Computed values

Ba4LaO5 [I4] by r2SCAN -> r2SCAN square-wire resistivity ρ (w = 8 nm, T = 300 K, any SOC correction included) 73.2 uOhm cm, Drude momentum relaxation time of electrons at 300 K in r2SCAN, with any spin-orbit coupling correction included 12.5 fs, phonon contribution to the resistivity at 77 K from Ziman's formula with the r2SCAN functional and any spin-orbit coupling (SOC) correction 6.20 uOhm cm, ħω_p (r²SCAN) 2.82 eV, relative increase in electron-phonon resistivity with temperature at 300 K in r²SCAN (spin-orbit correction included, if any) 0.384 % per K, maximum-to-minimum directional resistivity ratio from r2SCAN with any spin-orbit coupling correction 1.23
Ti3CuAl2N [Fd-3m] by r2SCAN -> r2SCAN square-wire resistivity ρ (w = 8 nm, T = 300 K, any SOC correction included) 218.1 uOhm cm, Drude relaxation time at 300 K 10.8 fs, phonon contribution to the resistivity at 77 K from Ziman's formula with the r2SCAN functional and any spin-orbit coupling (SOC) correction 13.03 uOhm cm, ħω_p (r²SCAN) 1.63 eV, relative increase in electron-phonon resistivity with temperature at 300 K in r²SCAN (spin-orbit correction included, if any) 0.423 % per K, maximum-to-minimum directional resistivity ratio from r2SCAN with any spin-orbit coupling correction 1.00
MoN [P6_3/mmc] by r2SCAN -> r2SCAN square-wire resistivity ρ (w = 8 nm, T = 300 K, any SOC correction included) 19.3 uOhm cm, Drude momentum relaxation time of electrons at 300 K in r2SCAN, with any spin-orbit coupling correction included 5.6 fs, phonon contribution to the resistivity at 77 K from Ziman's formula with the r2SCAN functional and any spin-orbit coupling (SOC) correction 2.17 uOhm cm, Drude plasma energy at the r2SCAN level, with any correction for the spin-orbit interaction 6.83 eV, relative increase in electron-phonon resistivity with temperature at 300 K in r²SCAN (spin-orbit correction included, if any) 0.406 % per K, ρ_max/ρ_min over crystal directions 4.13
ScNi2In [Fm-3m] by r2SCAN -> r2SCAN square-wire resistivity ρ (w = 8 nm, T = 300 K, any SOC correction included) 21.7 uOhm cm, Drude momentum relaxation time of electrons at 300 K in r2SCAN, with any spin-orbit coupling correction included 11.8 fs, phonon contribution to the resistivity at 77 K from Ziman's formula with the r2SCAN functional and any spin-orbit coupling (SOC) correction 2.64 uOhm cm, Drude plasma energy at the r2SCAN level, with any correction for the spin-orbit interaction 5.37 eV, relative increase in electron-phonon resistivity with temperature at 300 K in r²SCAN (spin-orbit correction included, if any) 0.352 % per K, maximum-to-minimum directional resistivity ratio from r2SCAN with any spin-orbit coupling correction 1.00